Ru2Al3 (I4/mmm); r2SCAN; resistivity temperature coefficient α at room temperature 0.40 % per K; 77 K resistivity 0.91 μΩ-cm; 8 nm wire resistivity at room temperature along the best of three axes 15 μΩ-cm; current-weighted electron mean free path at room temperature 22 nm; Drude lifetime τD at room temperature 30 fs; electronic thermal conductivity κe at room temperature estimated using the Wiedemann-Franz law 87 W/(m K)
amorphous Ge22S78; r2SCAN+rVV10 (remark: a learned potential made the glass); electronic dielectric constant 4.23; εs 5.33
PtGeS4 (C2/m), at a temperature of 600 K; r2SCAN+rVV10; Λ_median of heat-carrying phonons 42 nm; median vg of heat-carrying phonons 3.2 km s⁻¹; thermal-conductivity-weighted median phonon lifetime 11 ps
RuSbAs (Pmn2_1); HSE06; ΔHf -0.50 eV atom⁻¹
RuCu8 (I4/mmm), under 12 GPa; r2SCAN+SOC; theoretical band gap Eg 0.00 eV
PtSnTe (Pca21), As on Te's site, in the growth that favours it most; r2SCAN with HSE06 band edges; defect formation energy E^f for a mid-gap Fermi level 0.67 eV
MgHfZrAg (P4mm); r2SCAN; stiffness coefficient c11 152 GPa; stiffness coefficient c12 27.8 GPa; stiffness coefficient c13 66.0 GPa; stiffness coefficient c33 115 GPa; stiffness coefficient c44 67.8 GPa; stiffness coefficient c66 31.9 GPa
TiMnRh2(1 1 0) (P4/mmm), 6.5-Å-thick slab; r2SCAN (remark: doubtful: it includes the strain energy of another functional's geometry); surface energy γ 2.09 J/m²
LaCuSe2 (P2_1/c), Mg_La center; r2SCAN with HSE06 band edges (remark: further charges may be stable); (+1/-1) charge transition level above the VBM 0.06 eV; (+1/-1) charge transition level below the CBM 1.66 eV
W4MoO12 (I4/mmm), O_i^0 center, supercell size: 34 atoms; LDA; density of electronic states g(E) within roughly 0.4 eV on either side of the Fermi level 0.374 states/eV per atom; spin polarization ratio near the Fermi energy -8.81 %; maximum atom-resolved spin moment 1.131 μ_B
Co3Te4 (C2/m); r2SCAN; stiffness coefficient c46 0.3 GPa
Y6C2Se3S (C2/m); r2SCAN; 4d-projected electron count per Y site in the occupied bands 2.0; 2p-projected electron count per C site in the occupied bands 3.4; carbon 2p band centre (filled states only, Fermi level at zero) -2.17 eV; 4p-projected electron count per Se site in the occupied bands 4.7; selenium 4p band centre (filled states only, Fermi level at zero) -4.38 eV; 3p-projected electron count per S site in the occupied bands 4.7
FeGa2Ru3O12 (Cmm2); HSE06; theoretical minimum vertical gap between the valence and conduction bands 0.88 eV; crystal density 6.36 g/cm^3; energy relative to competing phases 106 meV/atom
CuAgZn2 (P4/mmm); r2SCAN; 3d-projected electron count per Cu site in the occupied bands 9.8; copper 3d band centre (filled states only, Fermi level at zero) -3.16 eV; 4d-projected electron count per Ag site in the occupied bands 9.8; silver 4d band centre (filled states only, Fermi level at zero) -5.70 eV; 3d-projected electron count per Zn site in the occupied bands 10; zinc 3d band centre (filled states only, Fermi level at zero) -7.83 eV
I-42d ZnSnAs2(110) on P-4m2 AlInP2(112) [zincblende (110)], fit 3; r2SCAN+rVV10 with dielectric-dependent hybrid r2SCAN band edges (remark: not checked against measurements); valence band step from the substrate to the film 0.83 eV; conduction band step from the substrate to the film -0.92 eV
Rb3Pr2PmS6 (C2/m); r2SCAN+rVV10; CBM effective mass 0.56 m_0
AgCdCl4 (P2_1/c); r2SCAN+rVV10; Vzz(Ag) -8.36 ×10²¹ V/m²; (Vxx − Vyy)/Vzz at the Ag site 0.16; Vzz(Cd) -5.06 ×10²¹ V/m²; (Vxx − Vyy)/Vzz at the Cd site 0.56
PdPtBi6 (C2/m); r2SCAN+rVV10; Drude plasma energy ħΩ_p 3.44 eV; r.m.s. Fermi speed 5.18 ×10⁵ m/s; ρ0λ product 23.8 ×10⁻¹⁶ Ω m²; smallest intraband plasma frequency 3.40 eV; maximum Drude plasma frequency 3.46 eV; ρ0λ along the best axis 23.4 ×10⁻¹⁶ Ω m²
C20H8S2 (P2_1/c); r2SCAN+rVV10; m*_DOS (electrons) 11 m_0; effective density of states for electrons at room temperature 8.8e+20 cm^-3; energy of the next conduction band above the lowest one 0.00 eV; effective mass of holes 2.6 m_0; mdh* 7.6 m_0; Nv at room temperature 5.3e+20 cm^-3
Sc3RhSi3 (Pnma); r2SCAN; 3d-projected electron count per Sc site in the occupied bands 1.9; scandium 3d band centre (filled states only, Fermi level at zero) -2.00 eV; 4d-projected electron count per Rh site in the occupied bands 8.4; rhodium 4d band centre (filled states only, Fermi level at zero) -3.11 eV; 3p-projected electron count per Si site in the occupied bands 3.1; silicon 3p band centre (filled states only, Fermi level at zero) -3.28 eV
KLiOsBr6 (P-31c); r2SCAN+rVV10; E_above_hull 55 meV/atom; E_coh per atom 3.14 eV atom⁻¹; crystal density 4.36 g/cm^3; formation enthalpy with spin-orbit coupling -0.919 eV atom⁻¹
LaZnSiSb (Pmmn); r2SCAN+rVV10; ΔHf -0.69 eV atom⁻¹
MgTiZn2(1 1 0) (Fm-3m), 11.1-Å-thick slab; mBEEF; theoretical band gap Eg 0.00 eV
KCu4S3 (P4/mmm); r2SCAN; 3p-projected electron count per K site in the occupied bands 6.0; potassium 3p band centre (filled states only, Fermi level at zero) -14.32 eV; 3d-projected electron count per Cu site in the occupied bands 9.7; copper 3d band centre (filled states only, Fermi level at zero) -2.35 eV; 3p-projected electron count per S site in the occupied bands 5.0; sulfur 3p band centre (filled states only, Fermi level at zero) -4.07 eV